[r²SCAN] Ca5La4Pd6 (space group #146): unit cell volume (hexagonal axes, 45 atoms) = 1217 Å³, volume per atom = 27.05 Å³
[PBEsol] calcite-type AlBO3 (space group R-3c): unit cell volume (hexagonal axes, 30 atoms) = 238.3 Å³
[AM05] TaRh2Al (space group #123): unit cell volume = 56.79 Å³, number of formula units Z = 1
[r2SCAN+rVV10] TlBiGeS3 (space group #11): unit cell volume (12 atoms) = 311.9 Å³
[r²SCAN] Ba2NiCuP2 (space group P-6m2): unit cell volume (Z = 1) = 136.0 Å³, volume per atom = 22.67 Å³
[r²SCAN] Bi(TeO3)F (space group #11): unit cell volume (12 atoms) = 224.0 Å³
[PBE] In2GaPSb2 (space group #156): unit cell volume = 186.9 Å³, number of formula units Z = 1
[PBEsol] CuScO2 (space group P4/mmm): unit cell volume = 41.15 Å³, number of atoms in the cell = 4, volume per atom = 10.29 Å³
[r2SCAN+rVV10] AlSiCN (space group #156): unit cell volume (Z = 1) = 41.40 Å³
[PET-OMat-S (machine-learned potential)] WCrO6 (space group #35): unit cell volume = 436.2 Å³, number of atoms in the cell = 32
[PBEsol] ordered Cd0.25Zn0.75O (space group #166): unit cell volume (hexagonal axes) = 252.7 Å³, number of atoms in the cell = 24, volume per atom = 10.53 Å³
[r2SCANh] LuTaO4 (space group #125): unit cell volume = 129.5 Å³, number of formula units Z = 2, volume per atom = 10.79 Å³
[PBEsol] KSrRhNbO6 (space group #70): unit cell volume (160 atoms) = 1963 Å³, volume per atom = 12.27 Å³
[AM05] BaLaI5 (space group #15): unit cell volume (Z = 4) = 1112 Å³, volume per atom = 39.72 Å³
[HSE06] Hg7O3Cl2 (space group Pbcm): unit cell volume = 1137 Å³, number of formula units Z = 4
[r2SCAN+rVV10] AuNi4In (space group #65): unit cell volume (12 atoms) = 154.7 Å³